According to r2SCAN, SnGeSb$_{3}$O$_{10}$ (#5) has a unit cell volume of 379.6 Å³, a number of formula units Z of 2 and a volume per atom of 12.65 Å³. At the r²SCAN+SOC level, Ti2MoPt (P4/mmm) shows a volume of the unit cell of 62.29 Å³ and a number of formula units Z of 1. At the r²SCAN+D3(BJ) level, ScCl$_{2}$Br (#12) shows a unit cell volume of 437.6 Å³, a number of formula units Z of 4 and a volume per atom of 27.35 Å³. At the PBEsol level, SrMg3Ag2 (P6/mmm) shows a cell volume (Z = 1) of 141.0 Å³.